Computed values

- Li3Sc(BO3)2 in P21/c: r2SCAN meta-GGA bulk over shear modulus 1.84, longitudinal sound speed 8.03 km/s, transverse sound speed 4.51 km/s, mean sound speed 5.02 km/s, Debye temperature 703 K, minimum lattice thermal conductivity 2.1 W/(m K)
- Mg₄Rh₂Ag₃ in P-3m1, trigonal: r2SCAN meta-GGA (remark: metallic, and in good metals electrons carry most of the heat) bulk over shear modulus 2.42, longitudinal sound speed 4.60 km/s, transverse sound speed 2.37 km/s, mean sound speed 2.66 km/s, Debye temperature 312 K, minimum lattice thermal conductivity 0.81 W/(m K)
- CeBr₂Cl₂ in P2/c, monoclinic: r²SCAN+rVV10 bulk over shear modulus 2.31, longitudinal sound speed 2.08 km/s, transverse sound speed 1.09 km/s, mean sound speed 1.22 km/s, Debye temperature 113 K, minimum lattice thermal conductivity 0.23 W/(m K)
- Y4Zn2In5 in P2/m: r2SCAN meta-GGA (remark: metallic, and in good metals electrons carry most of the heat) bulk over shear modulus 2.19, longitudinal sound speed 3.90 km/s, transverse sound speed 2.08 km/s, mean sound speed 2.32 km/s, Debye temperature 238 K, minimum lattice thermal conductivity 0.53 W/(m K)
- Hf₄CuGe in I422, tetragonal: r2SCAN meta-GGA (remark: metallic, and in good metals electrons carry most of the heat) bulk over shear modulus 2.82, longitudinal sound speed 3.96 km/s, transverse sound speed 1.94 km/s, mean sound speed 2.18 km/s, Debye temperature 244 K, minimum lattice thermal conductivity 0.62 W/(m K)
- NbS2BrCl in P-1: r²SCAN+rVV10 bulk over shear modulus 1.84, longitudinal sound speed 3.58 km/s, transverse sound speed 2.01 km/s, mean sound speed 2.24 km/s, Debye temperature 234 K, minimum lattice thermal conductivity 0.52 W/(m K)
- Hg2Mn2SF6 in Fd-3m: r²SCAN+U bulk over shear modulus 3.68, longitudinal sound speed 4.32 km/s, transverse sound speed 1.93 km/s, mean sound speed 2.18 km/s, Debye temperature 262 K, minimum lattice thermal conductivity 0.74 W/(m K)
- SrZnCr(PO₄)₂ in P-1, triclinic: r²SCAN+U bulk over shear modulus 2.09, longitudinal sound speed 5.87 km/s, transverse sound speed 3.17 km/s, mean sound speed 3.54 km/s, Debye temperature 461 K, minimum lattice thermal conductivity 1.3 W/(m K)
- Ba2Mg2P3 in C2/m: r²SCAN+rVV10 bulk over shear modulus 1.48, longitudinal sound speed 5.10 km/s, transverse sound speed 3.04 km/s, mean sound speed 3.37 km/s, Debye temperature 337 K, minimum lattice thermal conductivity 0.70 W/(m K)
- MgMnInO₄ in P4₁22, tetragonal: r²SCAN+U bulk over shear modulus 2.74, longitudinal sound speed 6.62 km/s, transverse sound speed 3.28 km/s, mean sound speed 3.68 km/s, Debye temperature 484 K, minimum lattice thermal conductivity 1.4 W/(m K)
- NaAlO2 in Pna21: r2SCAN meta-GGA bulk over shear modulus 1.89, longitudinal sound speed 7.36 km/s, transverse sound speed 4.10 km/s, mean sound speed 4.57 km/s, Debye temperature 589 K, minimum lattice thermal conductivity 1.6 W/(m K)
- Hg₃Se₂Cl₂ in I2₁3, cubic: r²SCAN+rVV10 bulk over shear modulus 4.60, longitudinal sound speed 2.20 km/s, transverse sound speed 0.90 km/s, mean sound speed 1.02 km/s, Debye temperature 102 K, minimum lattice thermal conductivity 0.25 W/(m K)
- Y5MgZn6 in Immm: r2SCAN meta-GGA (remark: metallic, and in good metals electrons carry most of the heat) bulk over shear modulus 1.66, longitudinal sound speed 4.53 km/s, transverse sound speed 2.62 km/s, mean sound speed 2.90 km/s, Debye temperature 310 K, minimum lattice thermal conductivity 0.70 W/(m K)
- CsBa₂Cr₂F₁₁ in I4/mmm, tetragonal: r²SCAN+U bulk over shear modulus 2.52, longitudinal sound speed 3.89 km/s, transverse sound speed 1.98 km/s, mean sound speed 2.22 km/s, Debye temperature 256 K, minimum lattice thermal conductivity 0.65 W/(m K)
- Sb2OSe2 in C2/m: r²SCAN+rVV10 bulk over shear modulus 1.51, longitudinal sound speed 3.12 km/s, transverse sound speed 1.85 km/s, mean sound speed 2.04 km/s, Debye temperature 211 K, minimum lattice thermal conductivity 0.46 W/(m K)
- Sc₄FeAl₃ in P4/mmm, tetragonal: r2SCAN meta-GGA (remark: metallic, and in good metals electrons carry most of the heat) bulk over shear modulus 2.19, longitudinal sound speed 6.08 km/s, transverse sound speed 3.24 km/s, mean sound speed 3.62 km/s, Debye temperature 407 K, minimum lattice thermal conductivity 1.0 W/(m K)
- Ba6Pd2AgAu in R3: r2SCAN meta-GGA (remark: metallic, and in good metals electrons carry most of the heat) bulk over shear modulus 2.41, longitudinal sound speed 2.48 km/s, transverse sound speed 1.28 km/s, mean sound speed 1.43 km/s, Debye temperature 122 K, minimum lattice thermal conductivity 0.23 W/(m K)
- MgHg₃Se₄ in P-43m, cubic: r²SCAN+rVV10 bulk over shear modulus 3.91, longitudinal sound speed 3.18 km/s, transverse sound speed 1.39 km/s, mean sound speed 1.57 km/s, Debye temperature 153 K, minimum lattice thermal conductivity 0.36 W/(m K)
- Mg₂ScHf₃N₆ in C2/m, monoclinic: r2SCAN meta-GGA (remark: metallic, and in good metals electrons carry most of the heat) bulk over shear modulus 1.32, longitudinal sound speed 7.03 km/s, transverse sound speed 4.32 km/s, mean sound speed 4.77 km/s, Debye temperature 633 K, minimum lattice thermal conductivity 1.7 W/(m K)
- Cu3RhO6 in R3: r2SCAN meta-GGA bulk over shear modulus 2.44, longitudinal sound speed 6.99 km/s, transverse sound speed 3.60 km/s, mean sound speed 4.03 km/s, Debye temperature 562 K, minimum lattice thermal conductivity 1.7 W/(m K)
- LaAuIn₃ in I4mm, tetragonal: r2SCAN meta-GGA (remark: metallic, and in good metals electrons carry most of the heat) bulk over shear modulus 2.47, longitudinal sound speed 3.53 km/s, transverse sound speed 1.81 km/s, mean sound speed 2.03 km/s, Debye temperature 205 K, minimum lattice thermal conductivity 0.46 W/(m K)
- RbFeBP2O8(OH) in P21/c: r²SCAN+U bulk over shear modulus 1.51, longitudinal sound speed 5.01 km/s, transverse sound speed 2.97 km/s, mean sound speed 3.29 km/s, Debye temperature 422 K, minimum lattice thermal conductivity 1.1 W/(m K)
- CoRu3 in Pmmn: r2SCAN meta-GGA (remark: metallic, and in good metals electrons carry most of the heat) bulk over shear modulus 1.92, longitudinal sound speed 6.49 km/s, transverse sound speed 3.60 km/s, mean sound speed 4.01 km/s, Debye temperature 510 K, minimum lattice thermal conductivity 1.4 W/(m K)
- Fe₃RuAl₄ in P4/mmm, tetragonal: r2SCAN meta-GGA (remark: metallic, and in good metals electrons carry most of the heat) bulk over shear modulus 1.65, longitudinal sound speed 6.66 km/s, transverse sound speed 3.86 km/s, mean sound speed 4.28 km/s, Debye temperature 546 K, minimum lattice thermal conductivity 1.5 W/(m K)
- Sc₆P₂Se₃S in C2/m, monoclinic: r2SCAN meta-GGA (remark: metallic, and in good metals electrons carry most of the heat) bulk over shear modulus 1.50, longitudinal sound speed 6.43 km/s, transverse sound speed 3.82 km/s, mean sound speed 4.23 km/s, Debye temperature 469 K, minimum lattice thermal conductivity 1.1 W/(m K)
- Sc₂Pd₃Ag₃ in P6₃/mmc, hexagonal: r2SCAN meta-GGA (remark: metallic, and in good metals electrons carry most of the heat) bulk over shear modulus 3.24, longitudinal sound speed 4.48 km/s, transverse sound speed 2.10 km/s, mean sound speed 2.36 km/s, Debye temperature 275 K, minimum lattice thermal conductivity 0.74 W/(m K)
- Cs₆PbS₄ in P6₃mc, hexagonal: r²SCAN+rVV10 bulk over shear modulus 2.83, longitudinal sound speed 2.39 km/s, transverse sound speed 1.17 km/s, mean sound speed 1.32 km/s, Debye temperature 115 K, minimum lattice thermal conductivity 0.23 W/(m K)
- C₁₄H₁₄OSe in P-1, triclinic: r²SCAN+rVV10 bulk over shear modulus 2.22, longitudinal sound speed 3.50 km/s, transverse sound speed 1.86 km/s, mean sound speed 2.07 km/s, Debye temperature 291 K, minimum lattice thermal conductivity 0.89 W/(m K)
- V₅Al₂C₃ in R-3m, rhombohedral: r2SCAN meta-GGA (remark: metallic, and in good metals electrons carry most of the heat) bulk over shear modulus 1.32, longitudinal sound speed 8.89 km/s, transverse sound speed 5.46 km/s, mean sound speed 6.02 km/s, Debye temperature 800 K, minimum lattice thermal conductivity 2.2 W/(m K)
- Sc₄CoAu in C2/c, monoclinic: r2SCAN meta-GGA (remark: metallic, and in good metals electrons carry most of the heat) bulk over shear modulus 3.46, longitudinal sound speed 4.26 km/s, transverse sound speed 1.95 km/s, mean sound speed 2.19 km/s, Debye temperature 239 K, minimum lattice thermal conductivity 0.61 W/(m K)
- AgMgF₄ in P2₁/c, monoclinic: r2SCAN meta-GGA bulk over shear modulus 2.97, longitudinal sound speed 5.17 km/s, transverse sound speed 2.49 km/s, mean sound speed 2.80 km/s, Debye temperature 360 K, minimum lattice thermal conductivity 1.0 W/(m K)
- CaCuSbSe3 in P21/m: r2SCAN meta-GGA bulk over shear modulus 2.17, longitudinal sound speed 3.74 km/s, transverse sound speed 2.00 km/s, mean sound speed 2.23 km/s, Debye temperature 230 K, minimum lattice thermal conductivity 0.51 W/(m K)